{"compound": "SrBiCuTe3", "space_group": "P21/m", "method": "r2SCAN shifted to the HSE06 gap with spin–orbit coupling", "calculated onset above band gap [eV]": 0.24, "onset of direct absorption at 10 per μm [eV]": 1.65, "direct absorption at 589 nm [per μm]": 29, "efficiency of an ideal solar cell 0.5 μm thick by direct absorption [%]": 15.8}
{"compound": "CdAs₂", "space_group": "P3̄m1, #164", "method": "r2SCAN+rVV10", "bulk modulus [GPa]": 57}
{"compound": "Sr2HfS4", "space_group": "Pbam", "method": "r2SCAN+rVV10 and r2SCAN", "electron Frohlich coupling": 2.97, "electron polaron binding [meV]": 81, "hole Frohlich coupling": 3.00, "hole polaron binding [meV]": 80, "hole polaron mass [m_e]": 1.3, "mean longitudinal polar phonon [meV]": 26}
{"compound": "Mg₃CdZn₄Si₆As₁₂S₂", "space_group": "P1, #1", "method": "r2SCANh", "formation energy [eV/atom]": -0.5}
{"compound": "HgZnS₂", "space_group": "I4̄2d, #122", "method": "HSE06 with spin–orbit coupling", "undoped conductivity over relaxation time (a, 900 K) [×10¹⁸ per Ω m s]": 0.00025, "undoped conductivity over relaxation time (c, 900 K) [×10¹⁸ per Ω m s]": 0.00024}
{"compound": "Ag₂InF₅", "space_group": "Cmcm, #63", "system": "+0.5% biaxial strain parallel to (010)", "method": "r2SCAN", "longest distance from F to its first shell of neighbours [Å]": 2.423}
{"compound": "Nd3CuSiS7", "space_group": "P63", "method": "r2SCAN", "elastic constant (C11) [GPa]": 126, "elastic constant (C12) [GPa]": 41.8, "elastic constant (C13) [GPa]": 50.1, "elastic constant (C33) [GPa]": 109, "elastic constant (C44) [GPa]": 37.7}
{"compound": "HfZr₂S₂Se₄", "space_group": "P3m1, #156", "system": "+1.5% biaxial strain parallel to (0001)", "method": "rVV10", "volume [Å³/atom]": 25}
{"compound": "LiAgSe", "space_group": "R3̄m, #166", "method": "r2SCAN+D4", "formation energy [eV/atom]": -0.7}
{"compound": "SrHfS₃", "space_group": "C2/m, #12", "method": "r2SCAN", "elastic constant (C46) [GPa]": 0.1}
{"compound": "K₃Na₂I₅(010) slab", "space_group": "Immm, #71", "system": "13.7 Å thick", "method": "HSE06", "calculated smallest direct gap [eV]": 4.794}
{"compound": "La₃ScO₆(112̄0) slab", "space_group": "R3̄, #148", "system": "terminated by a half-occupied layer of La, with O beneath, from the bulk band edges", "method": "r2SCAN", "surface electron affinity [eV]": -1.1}